DFT results

| Compound | Space group | Functional | Remark | Result |
|---|---|---|---|---|
| CaAuSb | #194 | r²SCAN+rVV10 | - | magnetic moment 0.00 μB/formula unit |
| MoCrTe6 | #225 | PBE | another spin order may be lower | magnetic moment 2.03 μB per formula unit |
| ErMn2Si2 | #139 | MVS | other calculations of this phase find no net moment | magnetic moment per formula unit 7.83 μB |
| ThNi2Ir3 | P6/mmm | r2SCAN | - | magnetic moment per formula unit 0.00 μB |
| PaOs2B2 | #70 | PBEsol | - | net magnetic moment 0.00 μB/formula unit |
| Sr3V2O5F2 | #139 | PBE+U | - | net moment 0.00 μB/formula unit |
| CuP2CrSe6 | #5 | vdW-DF | - | magnetic moment per formula unit 3.0 μB |
| K4CuZn3F12 | #139 | r²SCAN+U | - | magnetic moment per formula unit 1.0 μB |